Simulation summary

We ran PBE on EuGdO2Cl (C2/m) and found that its magnetic moment is 0.00 μB/formula unit.
When In32Te31SeS16 (Cm) is calculated with HSEsol, the magnetic moment is 0.00 μB/formula unit.
When LaAg2Bi2 (P4/nmm) is calculated with r2SCAN+rVV10, the net moment per formula unit is 0.00 μB.
When GeSiSe3 (P21/c) is calculated with vdW-DF3-opt2, the magnetic moment per formula unit is 0.00 μB.
When KLu2FeO6 (R-3) is calculated with HISS (remark: another spin order may be lower), the net magnetic moment is 3.0 μB per formula unit.
When Sc3CoNi2 (P4/mmm) is calculated with PBEsol, the total magnetic moment is 0.32 μB/formula unit.
When TcSi (P213) is calculated with r2SCAN, the total spin moment is 0.00 μB/formula unit.
When CsK8Br (R-3m) is calculated with r2SCAN, the magnetic moment is 0.00 μB/formula unit.